DFT results

With r2SCAN, we obtain for YHO (space group No. 166) a clamped-ion permittivity ε<sub>∞</sub> computed with the r2SCAN functional of 4.34. With r2SCAN, we obtain for the strontium silver cadmium oxide Sr<sub>9</sub>Ag<sub>2</sub>Cd<sub>4</sub>O<sub>14</sub> (space group No. 12) a clamped-ion permittivity ε<sub>∞</sub> computed with the r2SCAN functional of 4.12. Calculations on SiB<sub>4</sub>O<sub>8</sub> (space group No. 5) with r2SCAN yield a clamped-ion permittivity ε<sub>∞</sub> computed with the r2SCAN functional of 2.61. Calculations on In<sub>5</sub>As<sub>3</sub>S<sub>3</sub> (space group No. 25) with r2SCAN yield a clamped-ion permittivity ε<sub>∞</sub> computed with the r2SCAN functional of 8.14. Calculations on ordered BeSe<sub>0.5</sub>S<sub>0.5</sub> (space group No. 115) with r2SCAN yield a clamped-ion permittivity ε<sub>∞</sub> computed with the r2SCAN functional of 5.26. With r2SCAN, we obtain for the barium magnesium zirconium telluride BaMgZrTe<sub>4</sub> (space group No. 82) a clamped-ion permittivity ε<sub>∞</sub> computed with the r2SCAN functional of 6.65. Calculations on RaSiO<sub>3</sub> (space group No. 62) with r2SCAN yield a clamped-ion permittivity ε<sub>∞</sub> computed with the r2SCAN functional of 2.88.